Simulation summary

crystal & symmetry & case & theory & result \\
\hline
AlTiGe & P4/nmm, no. 129 & - & r2SCAN & absorption of a small sphere in water (400 to 700 nm) 8.5 μm²/μm³; absorption of a small sphere in water (700 to 1350 nm) 3.1 μm²/μm³ \\
B2Ni2Tc & Imm2 & - & r2SCAN & net magnetic moment 0.00 μB/atom \\
BiBa$_2$SbS$_5$ & Cmc2$_1$, no. 36 & - & HSE06 + spin-orbit coupling & undoped conductivity over relaxation time (c, 300 K) 0.034 ×10¹⁸ per Ω m s; undoped conductivity over relaxation time (c, 600 K) 0.67 ×10¹⁸ per Ω m s; undoped conductivity over relaxation time (c, 900 K) 2.2 ×10¹⁸ per Ω m s \\
Ba5V3O12F & P63/m & interstitial H, in the growth that favours it most & r²SCAN with HSE06 band edges & formation energy with Fermi level in mid gap 0.93 eV \\